Simulation summary

- Fe3Ni2 intermetallic in Pmna: r²SCAN + SOC local orbital moment on Ni for spin quantisation along the a axis 0.048 μ_B, μ_orb of Ni (spins ∥ b) 0.051 μ_B
- CrSnVO6 (chromium tin vanadium oxide) in P4_2nm: r²SCAN + SOC orbital moment of Cr for c-axis magnetisation -0.027 μ_B, orbital moment of V for c-axis magnetisation 0.002 μ_B, local orbital moment on Cr for spin quantisation along the a axis -0.027 μ_B, local orbital moment on V for spin quantisation along the a axis -0.003 μ_B
- Rb2MgVF6 (rubidium magnesium vanadium fluoride) in Fm-3m: r²SCAN + SOC local orbital moment on V for spin quantisation along the a axis -0.026 μ_B
- Ca3Fe4Ge4 (calcium iron germanide) in I-43m: r²SCAN + SOC local orbital moment on Fe for spin quantisation along the a axis 0.057 μ_B
- TaCo3Ga2 intermetallic in P-3m1: r²SCAN + SOC orbital moment of Ga for c-axis magnetisation -0.002 μ_B, local orbital moment on Ga for spin quantisation along the a axis -0.002 μ_B
- MnNiRhSn intermetallic in F-43m: r²SCAN + SOC local orbital moment on Mn for spin quantisation along the a axis 0.014 μ_B, local orbital moment on Ni for spin quantisation along the a axis 0.037 μ_B, local orbital moment on Rh for spin quantisation along the a axis 0.020 μ_B
- MnRh2Se4 (manganese rhodium selenide) in Fd-3m: r²SCAN + SOC local orbital moment on Mn for spin quantisation along the a axis 0.016 μ_B
- CaVMnP2 (calcium vanadium manganese phosphide) in I-4m2: r²SCAN + SOC orbital moment of V for c-axis magnetisation -0.024 μ_B, local orbital moment on V for spin quantisation along the a axis -0.024 μ_B
- La2FePtN (lanthanum iron platinum nitride) in P4/mmm: r²SCAN + SOC orbital moment of Fe for c-axis magnetisation 0.062 μ_B, orbital moment of Pt for c-axis magnetisation 0.033 μ_B, local orbital moment on Fe for spin quantisation along the a axis 0.032 μ_B, local orbital moment on Pt for spin quantisation along the a axis 0.015 μ_B
- Ag5PdF8 (silver palladium fluoride) in I-4: r²SCAN + SOC orbital moment of Pd for c-axis magnetisation 0.005 μ_B, local orbital moment on Pd for spin quantisation along the a axis 0.055 μ_B
- NbFe4Ni in F-43m: r²SCAN + SOC local orbital moment on Nb for spin quantisation along the a axis -0.030 μ_B, local orbital moment on Fe for spin quantisation along the a axis 0.046 μ_B, local orbital moment on Ni for spin quantisation along the a axis 0.085 μ_B
- AgFeCr2O8 (silver iron chromium oxide) in P-3m1: r²SCAN + SOC orbital moment of Ag for c-axis magnetisation 0.002 μ_B, local orbital moment on Ag for spin quantisation along the a axis 0.004 μ_B
- CaCrRuP2 (calcium chromium ruthenium phosphide) in I-4m2: r²SCAN + SOC local orbital moment on Ru for spin quantisation along the a axis -0.006 μ_B
- ScTaFeRu intermetallic in F-43m: r²SCAN + SOC orbital moment of Ru for c-axis magnetisation 0.003 μ_B, local orbital moment on Ru for spin quantisation along the a axis 0.003 μ_B
- MgMnCo2C (magnesium manganese cobalt carbide) in P4/mmm: r²SCAN + SOC Co orbital magnetic moment (spin quantization axis along [1 −1 0]) 0.057 μ_B
- Cs2LiMn(CN)6 in Fm-3m: r²SCAN + SOC orbital moment of Mn for c-axis magnetisation -0.001 μ_B, local orbital moment on Mn for spin quantisation along the a axis 0.017 μ_B
- ScCo4Zn intermetallic in F-43m: r²SCAN + SOC local orbital moment on Sc for spin quantisation along the a axis -0.012 μ_B, local orbital moment on Co for spin quantisation along the a axis 0.079 μ_B
- InVSe3 (indium vanadium selenide) in P2_1/m: r²SCAN + SOC V orbital moment for magnetization along [0.43 0 1] -0.020 μ_B, μ_orb of V (spins ∥ b) -0.027 μ_B
- Fe3CuAl4 intermetallic in P4/mmm: r²SCAN + SOC orbital moment of Cu for c-axis magnetisation 0.002 μ_B, local orbital moment on Cu for spin quantisation along the a axis 0.004 μ_B
- HfVGa intermetallic in Imma: r²SCAN + SOC μ_orb of V (spins ∥ b) -0.063 μ_B
- L21 MnRh2Ge: r²SCAN + SOC local orbital moment on Rh for spin quantisation along the a axis 0.013 μ_B, local orbital moment on Mn for spin quantisation along the a axis 0.016 μ_B
- V2SiO4 in Fd-3m: r²SCAN + SOC orbital moment of V for c-axis magnetisation -0.023 μ_B, V orbital magnetic moment (spin quantization axis along [110]) -0.024 μ_B
- Na2CuF6 (sodium copper fluoride) in P2_1/c: r²SCAN + SOC Cu orbital moment for magnetization along [1 0 0.18] 0.015 μ_B, μ_orb of Cu (spins ∥ b) 0.025 μ_B
- V2PtGa intermetallic in P4/mmm: r²SCAN + SOC orbital moment of V for c-axis magnetisation -0.019 μ_B, local orbital moment on V for spin quantisation along the a axis -0.020 μ_B